Computed values

Calculations on Cd₈S₇Se in P2/m, monoclinic with vdW-DF-cx yield a unit cell volume (16 atoms) of 323.5 Å³.

With DFT-PBEsol, we obtain for Ag₂BaS₄Si in I222, orthorhombic a unit cell volume of 354.9 Å³ and a number of atoms in the cell of 16.

With DFT-r2SCAN, we obtain for Al₃BPSb₃ in R3m, rhombohedral a unit cell volume (hexagonal axes) of 603.6 Å³ and a number of atoms in the cell of 24.

With r2SCANh, we obtain for Dy₂O₃ (dysprosium sesquioxide) in Ia3̄, cubic a unit cell volume (Z = 16) of 1185 Å³ and a volume per atom of 14.81 Å³.

With DFT-r2SCAN, we obtain for La₂Au intermetallic in Pnma, orthorhombic a unit cell volume of 367.4 Å³ and a number of formula units Z of 4.

With DFT-r2SCAN, we obtain for CsCl-type GaRu a unit cell volume of 27.04 Å³, a number of formula units Z of 1 and a volume per atom of 13.52 Å³.

With DFT-r2SCAN, we obtain for NbMo₂Re intermetallic in Immm, orthorhombic a unit cell volume of 127.5 Å³ and a number of atoms in the cell of 8.

Calculations on NiIr₃Co₄ intermetallic in C222, orthorhombic with HISS yield a unit cell volume of 207.1 Å³ and a number of formula units Z of 2.

With rev-vdW-DF2, we obtain for titanium vanadium silicide (TiVSi₂) in Immm, orthorhombic a unit cell volume (8 atoms) of 110.9 Å³ and a volume per atom of 13.87 Å³.

With SevenNet-l3i5 (machine-learned potential), we obtain for cubic perovskite strontium metasilicate a unit cell volume of 50.42 Å³ and a number of formula units Z of 1.

Calculations on Na₂S₂O₇ (sodium pyrosulphate) in C2, monoclinic with DFT-PBE yield a unit cell volume of 309.1 Å³ and a number of formula units Z of 2.

With DFT-r2SCAN, we obtain for titanium boride (Ti₃B) in Cmcm, orthorhombic a unit cell volume of 226.4 Å³, a number of atoms in the cell of 16 and a volume per atom of 14.15 Å³.